Simulation summary

DFT (r2SCAN) gives LaScSi4 (Pbam, #55) an E_hull of 87 meV/atom, a cohesive energy of the solid of 4.99 eV atom⁻¹, a DOS at the Fermi level of 0.34 per eV per atom, a bare Sommerfeld coefficient of 4.74 mJ/(mol K²) and a mass per unit volume of 4.19 g cm⁻³.
DFT (r2SCAN) gives SrCu4Al2 (I4/mcm, #140) an E_hull of 25 meV/atom, a cohesive energy of the solid of 3.75 eV atom⁻¹, a DOS at the Fermi level of 0.42 per eV per atom, a bare Sommerfeld coefficient of 6.86 mJ/(mol K²) and a mass per unit volume of 5.76 g cm⁻³.
DFT (r2SCAN) predicts that Sc6ZnGa5 (Cmmm, #65) has an E_hull of 35 meV/atom, a cohesive energy of the solid of 3.93 eV atom⁻¹, a DOS at the Fermi level of 0.40 per eV per atom, a bare Sommerfeld coefficient of 11.4 mJ/(mol K²) and a mass per unit volume of 5.10 g cm⁻³.
r²SCAN+U predicts that RbV3F9 (P6/mmm) has an E_hull of 0.0 meV/atom, a DOS at the Fermi level of 0.28 per eV per atom, a bare Sommerfeld coefficient of 8.6 mJ/(mol K²) and a mass per unit volume of 3.57 g cm⁻³.